DFT results

According to r2SCAN meta-GGA, La3Pd6Al2 [No. 229] has a magnetisation of 0.067 T and a spin polarisation at Fermi level of 21 %. At the DFT (PBEsol) level, Ta8AgAu3 [No. 1] (remark: doubtful: it relaxed to a cell whose proportions differ from the given one's by over 8%) shows a density of states within about 0.4 eV of the Fermi level of 0.798 states/eV per atom and an energy of mixing from Ta2Au and Ta2Ag in the C2/m structure of -1.333 meV/atom. At the r2SCAN+rVV10 level, the (100) surface of BaAgAuBi2 [P21/m] (ending in Bi over AgBi) shows a surface energy of 0.63 J/m². At the r2SCAN+rVV10 with HSE06 band edges level, Fm-3m Ag(111) on R-3m NaYS2(0001), fit 2 (remark: this method failed a lab check: a barrier's change between two metals on one substrate) shows an electron barrier of 2.08 eV and a hole barrier of 1.10 eV. At the PET-OMAD-S (machine-learned potential) level, ZrGe [No. 63] (+3% biaxial strain in the (001) plane) shows a volume of 18.9 Å³ per atom. At the r2SCAN meta-GGA level, Ti3Cr2Si3 [No. 193] (remark: The state that began with all its spins parallel has lost its moments, and lies 21 meV per spin above this order in r2SCAN, which is far less than parallel spins do in the model. So its spins don't follow the model, and none of these values can be relied on) shows a Curie Weiss temperature of -319 K. According to r2SCAN meta-GGA, Y3Mg3PdSi2 [No. 189] has a bulk modulus of 77 GPa. At the r2SCAN meta-GGA level, LaNi2SbAs [P4/nmm] shows a density of 8.04 g/cm³. According to MS2, Pd2AgZn [No. 225] (at 16 GPa) has a volume of 13.6 Å³ per atom. At the r2SCAN+rVV10 level, non-crystalline Ta2O5-GeO2-Al2O3 (44.3 mol% Ta2O5 and 8.4 mol% Al2O3, balance GeO2) (remark: a learned potential made the glass) shows a harmonic heat capacity (100 K) of 0.147 J/(g K), a harmonic heat capacity (150 K) of 0.217 J/(g K), a harmonic heat capacity (200 K) of 0.272 J/(g K), a harmonic heat capacity (250 K) of 0.315 J/(g K), a harmonic heat capacity (300 K) of 0.348 J/(g K) and a harmonic heat capacity (400 K) of 0.394 J/(g K). According to r2SCAN+U+rVV10, the (22-1) facet of vivianite (Fe3(PO4)2·8H2O) (2 H (out of FePOH2) termination above H, O2H (out of O3H2), O (out of OH), H (out of OH), OH (out of O3H2), FePO (out of FePOH2) and OH2) has a surface energy of 0.56 J/m². At the r2SCAN meta-GGA level, CaLu2O4 [No. 62] shows a thermal expansion at 300 K (a) of 18.9 ppm/K, a thermal expansion at 300 K (b) of 8.6 ppm/K and a thermal expansion at 300 K (c) of 6.4 ppm/K. According to PET-MAD-S 1.6 (machine-learned potential), TiNbGe2Si2 [No. 22] has an energy of formation of -0.44 eV per atom. At the r2SCAN meta-GGA level, Fe5Pt6Al [Cmmm] shows a calculated band gap of 0.00 eV. At the r2SCAN+rVV10 with HSE06 band edges level, a N dopant on a Te site in Cs2Te2 [No. 55] shows a zero phonon line (hole capture at charge -1) of 1.22 eV, a relaxation energy (hole capture at charge -1) of 0.37 eV, a mean phonon energy (hole capture at charge -1) of 26 meV, a classical barrier to nonradiative capture (hole capture at charge -1) of 0.48 eV, an emission peak if radiative (hole capture at charge -1) of 0.85 eV and an emission width at 300 K (hole capture at charge -1) of 0.34 eV. According to r2SCAN+rVV10, In4AlPAs4 [No. 160] has a volume of 26.5 Å³ per atom. According to r2SCAN+rVV10, C4H14ClErO9 [No. 15] has an electrons per atom (filled shells, O 2p) of 4.9, a band centre from the valence band top (filled shells, O 2p) of -3.11 eV, an electrons per atom (filled shells, Cl 3p) of 5.6 and a band centre from the valence band top (filled shells, Cl 3p) of -0.37 eV. According to r2SCAN meta-GGA, Y5Ru2Sb [I4/mcm] has a quadrupole coupling size (Sb) of 3.33 MHz and a highest NQR line (Sb) of 0.998 MHz. At the r2SCAN meta-GGA level, Ru2HfAl [No. 123] shows a shear modulus of 97.9 GPa, a Young's modulus of 255 GPa, a Poisson ratio of 0.30, a density of 11.2 g/cm³, a hydrostatic bulk modulus of 212 GPa and a universal anisotropy index of 0.41. According to r2SCAN meta-GGA, MgPd2Al2 [P4/mbm] has a plasma frequency of 5.29 eV, a rms Fermi velocity of 8.64 ×10⁵ m/s, a resistivity times mean free path of 15.9 ×10⁻¹⁶ Ω m², a lowest plasma frequency of 5.16 eV, a highest plasma frequency of 5.36 eV and a resistivity times mean free path along best axis of 15.3 ×10⁻¹⁶ Ω m². According to r2SCAN+rVV10, C14H8S2 [No. 14] has a field gradient Vzz (S) of 18.5 ×10²¹ V/m², a field gradient's asymmetry (S) of 0.89, a quadrupole coupling size (S) of 31.0 MHz and a highest NQR line (S) of 17.5 MHz. At the r2SCAN meta-GGA level, inverse Heusler Mn2NiGa [F-43m] shows an energy of formation of -0.26 eV per atom. According to MACE-MPA-0 (machine-learned potential), YTiTa2O8 [No. 82] has an energy of formation of -3.14 eV per atom. At the r2SCAN meta-GGA level, NbVNi6 [No. 25] shows an interband ε2 (0.5 eV) of 40, an interband ε2 (0.75 eV) of 42, an interband ε2 (1 eV) of 44, an interband ε2 (1.25 eV) of 44, an interband ε2 (1.5 eV) of 40 and an interband ε2 (2 eV) of 40.